Q: What does r²SCAN+rVV10 give for AgGaCl5 [No. 5]?
A: The plasma energy (minimum over polarisation directions) is 0.10 eV, the solar-weighted absorptance of a planar surface is 74 %, the −ε_1/ε_2 at 633 nm is 0.00, the 633 nm reflectivity is 26 % and the 633 nm reflectivity contrast between light polarizations is 49 points.

Q: What does r²SCAN give for Ba4Cu2O7 [No. 12] (remark: the magnetic order is undecided)?
A: The maximum atomic magnetic moment μ_max is 0.25 Bohr magnetons, the magnetic polarization J is 0.04 T, the spin polarization ratio at the Fermi energy (absolute value) is 63 % and the energy change from FM to the most stable non-FM ordering is 0.0 meV per magnetic atom.

Task: estimate the r²SCAN result for the (013) surface of La3Mg2Ag3Cd [Amm2].
Answer: specific surface energy 0.92 J/m2

Q: What does MACE-MPA-0 (machine-learned potential) give for In2GaN3 [No. 164]?
A: The lowest optical-branch frequency at the BZ center (negative for an imaginary mode) is 75.81 1/cm.

Task: estimate the r²SCAN result for MgIr3Pt2Zn4 [P4/mmm].
Answer: crystallographic density D_x 14.89 g cm⁻³, cohesive energy E_c 4.45 eV/atom and DOS(E_F) 0.29 per eV per atom

Task: estimate the PET-OMAD-S (machine-learned potential) result for Sn3Se2Te [No. 164].
Answer: lowest optical-branch frequency at the BZ center (negative for an imaginary mode) 28.37 1/cm

Task: estimate the GGA-PBEsol result for BaPbHf2O6 [No. 123].
Answer: calculated E_gap 3.41 eV

Task: estimate the MACE-MPA-0 (machine-learned potential) result for RuRhAgTi [F-43m].
Answer: bulk modulus B 163 GPa